Task: estimate the r²SCAN result for monoclinic KLiYF5 (P2_1/c).
Answer: shear modulus 27.9 GPa, Young's modulus 71.7 GPa, Poisson ratio 0.29, density 3.52 g/cm³, hydrostatic bulk modulus 54.4 GPa and universal anisotropy index 0.30

Q: What does r2SCAN+rVV10 give for rhombohedral GaCrSe3 (R3m)?
A: The shear modulus is 27 GPa and the Young's modulus is 68 GPa.

Q: What does r²SCAN give for Sc3In5 (Cmmm)?
A: The shear modulus is 37.5 GPa, the Young's modulus is 95.5 GPa, the Poisson ratio is 0.27, the density is 6.54 g/cm³, the hydrostatic bulk modulus is 69.7 GPa and the universal anisotropy index is 0.09.

Q: What does r²SCAN give for tetragonal Ti3MnRh2 (P4/mmm)?
A: The shear modulus is 72.9 GPa, the Young's modulus is 195 GPa, the Poisson ratio is 0.34, the density is 7.94 g/cm³, the hydrostatic bulk modulus is 204 GPa and the universal anisotropy index is 0.03.

Q: What does r²SCAN give for DyNi4Si (Cmmm)?
A: The shear modulus is 80 GPa and the Young's modulus is 207 GPa.

Q: What does r²SCAN give for tetragonal Zn3Al12Ge (P4/mmm)?
A: The shear modulus is 28.0 GPa, the Young's modulus is 75.9 GPa, the Poisson ratio is 0.36, the density is 3.88 g/cm³, the hydrostatic bulk modulus is 87.3 GPa and the universal anisotropy index is 0.14.

Task: estimate the r²SCAN result for orthorhombic Li2SrGe (Pmmn).
Answer: shear modulus 20 GPa and Young's modulus 49 GPa

Task: estimate the r2SCAN+rVV10 result for tetragonal LiAgAl2Te4 (I-4).
Answer: shear modulus 15.7 GPa, Young's modulus 41.7 GPa, Poisson ratio 0.33, density 4.72 g/cm³, hydrostatic bulk modulus 39.8 GPa and universal anisotropy index 0.84

Task: estimate the r²SCAN result for cubic ScPdAuIn (F-43m).
Answer: shear modulus 32.5 GPa, Young's modulus 89.6 GPa, Poisson ratio 0.38, density 10.5 g/cm³, hydrostatic bulk modulus 125 GPa and universal anisotropy index 3.2

Task: estimate the r²SCAN result for hexagonal ScZnAl (P-6m2).
Answer: shear modulus 70.6 GPa, Young's modulus 167 GPa, Poisson ratio 0.18, density 4.30 g/cm³, hydrostatic bulk modulus 86.9 GPa and universal anisotropy index 0.23

Task: estimate the r²SCAN result for tetragonal CoPd3Zn4 (P4/mmm).
Answer: shear modulus 51.4 GPa, Young's modulus 139 GPa, Poisson ratio 0.35, density 9.82 g/cm³, hydrostatic bulk modulus 155 GPa and universal anisotropy index 3.8

Task: estimate the r²SCAN result for Nb4SiC3 (P63/mmc).
Answer: shear modulus 136 GPa and Young's modulus 345 GPa

Task: estimate the r²SCAN result for tetragonal La2NiIr4Si3 (P-4m2).
Answer: shear modulus 64.9 GPa, Young's modulus 173 GPa, Poisson ratio 0.34, density 11.3 g/cm³, hydrostatic bulk modulus 176 GPa and universal anisotropy index 0.07

Q: What does r2SCAN+rVV10 give for rhombohedral YBiTe3 (R3m)?
A: The shear modulus is 19.5 GPa, the Young's modulus is 48.2 GPa, the Poisson ratio is 0.23, the density is 6.55 g/cm³, the hydrostatic bulk modulus is 29.3 GPa and the universal anisotropy index is 0.84.
Experiment gives YBiTe3 (Bi2Te2S type, R-3m) a density of 6.7 g/cm³ (X-ray density).

Task: estimate the r²SCAN result for LuCoSn (Pnma).
Answer: shear modulus 51.9 GPa, Young's modulus 128 GPa, Poisson ratio 0.24, density 9.84 g/cm³, hydrostatic bulk modulus 80.1 GPa and universal anisotropy index 0.12

Q: What does r²SCAN give for triclinic Mg2Pd5Pt4 (P-1)?
A: The shear modulus is 62.7 GPa, the Young's modulus is 168 GPa, the Poisson ratio is 0.34, the density is 13.5 g/cm³, the hydrostatic bulk modulus is 178 GPa and the universal anisotropy index is 0.79.

Q: What does r²SCAN give for monoclinic TlLu(CO3)2 (C2/c)?
A: The shear modulus is 23.9 GPa, the Young's modulus is 61.7 GPa, the Poisson ratio is 0.29, the density is 5.91 g/cm³, the hydrostatic bulk modulus is 39.6 GPa and the universal anisotropy index is 6.9.

Q: What does r²SCAN give for Sc4Rh2PdZn (R-3m)?
A: The shear modulus is 44.9 GPa, the Young's modulus is 120 GPa, the Poisson ratio is 0.34, the density is 6.68 g/cm³, the hydrostatic bulk modulus is 123 GPa and the universal anisotropy index is 0.05.

Task: estimate the r²SCAN result for tetragonal Sr2Cu2SeSF2 (P4mm).
Answer: shear modulus 33.9 GPa, Young's modulus 87.5 GPa, Poisson ratio 0.29, density 5.36 g/cm³, hydrostatic bulk modulus 69.6 GPa and universal anisotropy index 0.45

Q: What does r²SCAN give for monoclinic Ga6Cr4Se15 (Cm)?
A: The shear modulus is 25.4 GPa, the Young's modulus is 64.3 GPa, the Poisson ratio is 0.27, the density is 5.09 g/cm³, the hydrostatic bulk modulus is 45.1 GPa and the universal anisotropy index is 0.32.

Q: What does GGA-PBEsol give for Sc3ZrO (Cm)?
A: The shear modulus is 48 GPa and the Young's modulus is 123 GPa.

Task: estimate the r2SCAN+rVV10 result for orthorhombic Rb2Mn3Se4 (Ibam).
Answer: shear modulus 15.9 GPa, Young's modulus 40.2 GPa, Poisson ratio 0.26, density 4.44 g/cm³, hydrostatic bulk modulus 27.9 GPa and universal anisotropy index 0.09

Q: What does r²SCAN give for Ca3Ag4Si2 (C2/m)?
A: The shear modulus is 19.5 GPa, the Young's modulus is 51.5 GPa, the Poisson ratio is 0.32, the density is 4.97 g/cm³, the hydrostatic bulk modulus is 34.1 GPa and the universal anisotropy index is 3.5.

Q: What does r2SCAN+rVV10 give for orthorhombic Be2SiS4 (Pmn2_1)?
A: The shear modulus is 48 GPa and the Young's modulus is 115 GPa.

Q: What does r²SCAN give for monoclinic LaPd3Si2 (C2/m)?
A: The shear modulus is 52 GPa and the Young's modulus is 137 GPa.

Task: estimate the r²SCAN result for orthorhombic Y3MgRuIr2Zn2 (Amm2).
Answer: shear modulus 41.5 GPa, Young's modulus 111 GPa, Poisson ratio 0.33, density 8.67 g/cm³, hydrostatic bulk modulus 109 GPa and universal anisotropy index 0.63

Task: estimate the r²SCAN result for orthorhombic Mo3Mn3B4 (Amm2).
Answer: shear modulus 184 GPa, Young's modulus 443 GPa, Poisson ratio 0.20, density 8.02 g/cm³, hydrostatic bulk modulus 249 GPa and universal anisotropy index 0.16

Q: What does r2SCAN+rVV10 give for tetragonal Hf3Te2 (I4/mmm)?
A: The shear modulus is 38 GPa and the Young's modulus is 94 GPa.

Task: estimate the r2SCAN+U result for BaNiP2O7 (P-1).
Answer: shear modulus 36.2 GPa, Young's modulus 91.1 GPa, Poisson ratio 0.26, density 4.30 g/cm³, hydrostatic bulk modulus 55.4 GPa and universal anisotropy index 1.1

Q: What does r²SCAN give for rhombohedral PdCrO2 (R-3m)?
A: The shear modulus is 72 GPa and the Young's modulus is 192 GPa.

Q: What does r2SCAN+U give for orthorhombic Ba2CuO3 (Immm)?
A: The shear modulus is 41 GPa and the Young's modulus is 107 GPa.

Q: What does r²SCAN give for HoHO (F-43m)?
A: The shear modulus is 84.6 GPa, the Young's modulus is 212 GPa, the Poisson ratio is 0.25, the density is 8.44 g/cm³, the hydrostatic bulk modulus is 142 GPa and the universal anisotropy index is 0.02.